First-principles data

formula	symmetry	case	functional	result
SrCa2Zr3N6	No. 12	-	HSE03	atomic volume 13.6 Å3/atom
Ag2Cu2BiSb	P-4m2	-	PBEsol	computed band gap 0.00 eV
ScSbSe3	No. 160	-	HSE06 + spin-orbit coupling	σ_a/τ (undoped, 600 K) 0.00029 ×10¹⁸ per Ω m s; σ_a/τ (undoped, 900 K) 0.013 ×10¹⁸ per Ω m s; conductivity-to-relaxation-time ratio (undoped, c direction, 600 K) 0.00028 ×10¹⁸ per Ω m s; conductivity-to-relaxation-time ratio (undoped, c direction, 900 K) 0.011 ×10¹⁸ per Ω m s
Ta7Nb2	No. 164	-	r2SCAN	Ta–Nb nearest-neighbor distance 2.84 Å; smallest tantalum–tantalum separation d_min 2.84 Å
RbNaPtCl6	P312	-	r2SCAN+rVV10	electron mass m* in the basal (ab) plane 8.3 m0; c-axis electron effective mass 4.9 m0
K2Al2Sb2O7	No. 164	-	r2SCAN	formation energy -2.34 eV/atom
Cu2CdSnSe3S	No. 8	-	r2SCAN	C46 -0.2 GPa
Ga7AlO12	No. 2	mobile holes (h⁺)	r2SCAN + spin-orbit coupling	highest power factor normalised by the relaxation time at 300 K 13 ×10¹⁰ W/(m K² s); highest power factor normalised by the relaxation time at 600 K 20 ×10¹⁰ W/(m K² s); highest power factor normalised by the relaxation time at 900 K 22 ×10¹⁰ W/(m K² s)